DFT results

DFT-r2SCAN gives Pd3V [P63/mmc, no. 194] a real part of the relative permittivity at 633 nm of -1.7 and an imaginary part of the dielectric function at 633 nm of 34.
DFT-r2SCAN predicts that Al2RhY6 [P-62m, no. 189] has a real part of the relative permittivity at 633 nm of 0.00 and an imaginary part of the dielectric function at 633 nm of 13.
DFT-r2SCAN predicts that YNi2Si [Pnma] has a real part of the relative permittivity at 633 nm of -3.4 and an imaginary part of the dielectric function at 633 nm of 23.
DFT-r2SCAN predicts that Sn2ZrHf3C2 [P3m1, no. 156] has a real part of the relative permittivity at 633 nm of 3.4 and an imaginary part of the dielectric function at 633 nm of 16.
DFT-r2SCAN predicts that Zr4HfN [C2/c, no. 15] has a real part of the relative permittivity at 633 nm of 0.79 and an imaginary part of the dielectric function at 633 nm of 24.
DFT-r2SCAN predicts that AlIn5Ca6 [Cmmm, no. 65] has a real part of the relative permittivity at 633 nm of -11 and an imaginary part of the dielectric function at 633 nm of 13.
DFT-r2SCAN predicts that PtTmSi [Pnma, no. 62] has a real part of the relative permittivity at 633 nm of 2.4 and an imaginary part of the dielectric function at 633 nm of 14.
DFT-r2SCAN gives Rh12Ir3Cu [P4/mmm] a real part of the relative permittivity at 633 nm of -35 and an imaginary part of the dielectric function at 633 nm of 35.
DFT-r2SCAN predicts that YbCmO4 [R-3m, no. 166] has a real part of the relative permittivity at 633 nm of 3.1 and an imaginary part of the dielectric function at 633 nm of 4.3.
DFT-r2SCAN gives Sn2CuPdSr [I-4m2, no. 119] a real part of the relative permittivity at 633 nm of -2.4 and an imaginary part of the dielectric function at 633 nm of 7.4.
DFT-r2SCAN predicts that AuCu5 [P4/mmm, no. 123] has a real part of the relative permittivity at 633 nm of -10 and an imaginary part of the dielectric function at 633 nm of 9.1.
DFT-r2SCAN predicts that Zr3HfGe2 [Fmm2, no. 42] has a real part of the relative permittivity at 633 nm of 4.7 and an imaginary part of the dielectric function at 633 nm of 17.
DFT-r2SCAN predicts that Ca3AuO [Pm-3m] has a real part of the relative permittivity at 633 nm of -2.1 and an imaginary part of the dielectric function at 633 nm of 1.2.
DFT-r2SCAN gives Sn4Au4Y3 [Immm, no. 71] a real part of the relative permittivity at 633 nm of 3.7 and an imaginary part of the dielectric function at 633 nm of 23.
DFT-r2SCAN gives GaRu5Zr2B2 [P4/mbm, no. 127] a real part of the relative permittivity at 633 nm of 10 and an imaginary part of the dielectric function at 633 nm of 20.
DFT-r2SCAN predicts that BaAgGa2Ge [Imm2] has a real part of the relative permittivity at 633 nm of 7.4 and an imaginary part of the dielectric function at 633 nm of 22.
DFT-r2SCAN gives InY2LaC [P4/mmm, no. 123] a real part of the relative permittivity at 633 nm of 5.4 and an imaginary part of the dielectric function at 633 nm of 18.
DFT-r2SCAN predicts that CuIrRhMg3Y3 [P-6, no. 174] has a real part of the relative permittivity at 633 nm of -4.5 and an imaginary part of the dielectric function at 633 nm of 19.
DFT-r2SCAN gives GaMg2Sr2 [C2/c, no. 15] a real part of the relative permittivity at 633 nm of -9.0 and an imaginary part of the dielectric function at 633 nm of 16.
DFT-r2SCAN gives SnAuSc4N2 [P-6m2, no. 187] a real part of the relative permittivity at 633 nm of -4.5 and an imaginary part of the dielectric function at 633 nm of 12.
DFT-r2SCAN predicts that Cu2LaP2 [P-3m1, no. 164] has a real part of the relative permittivity at 633 nm of 4.6 and an imaginary part of the dielectric function at 633 nm of 8.1.
DFT-r2SCAN gives RhIrPdPt [R3m] a real part of the relative permittivity at 633 nm of -22 and an imaginary part of the dielectric function at 633 nm of 28.
DFT-r2SCAN gives Cu7Ag [P4/mmm] a real part of the relative permittivity at 633 nm of -11 and an imaginary part of the dielectric function at 633 nm of 7.7.
DFT-r2SCAN gives CaAg3Au2 [C2/m] a real part of the relative permittivity at 633 nm of -15 and an imaginary part of the dielectric function at 633 nm of 11.
DFT-r2SCAN gives Ru2Mo [P63/mmc, no. 194] a real part of the relative permittivity at 633 nm of -12 and an imaginary part of the dielectric function at 633 nm of 50.
DFT-r2SCAN gives Ga2AgRh4Fe [P4/mmm, no. 123] a real part of the relative permittivity at 633 nm of -0.18 and an imaginary part of the dielectric function at 633 nm of 26.
DFT-r2SCAN predicts that Ga3Cu2Pd [Pmc21, no. 26] has a real part of the relative permittivity at 633 nm of -7.0 and an imaginary part of the dielectric function at 633 nm of 24.
DFT-r2SCAN gives Pt5Ge [P-1, no. 2] a real part of the relative permittivity at 633 nm of -9.7 and an imaginary part of the dielectric function at 633 nm of 24.
DFT-r2SCAN gives GaAu6Ca [P4/mmm, no. 123] a real part of the relative permittivity at 633 nm of -14 and an imaginary part of the dielectric function at 633 nm of 13.
DFT-r2SCAN gives Zn11AgY [C2/m, no. 12] a real part of the relative permittivity at 633 nm of -6.5 and an imaginary part of the dielectric function at 633 nm of 26.
DFT-r2SCAN gives GaNi4Ca2P3 [P-4m2, no. 115] a real part of the relative permittivity at 633 nm of -3.5 and an imaginary part of the dielectric function at 633 nm of 10.
r2SCAN+rVV10 predicts that PdGeTe4 [P2/m, no. 10] has a real part of the relative permittivity at 633 nm of -29 and an imaginary part of the dielectric function at 633 nm of 21.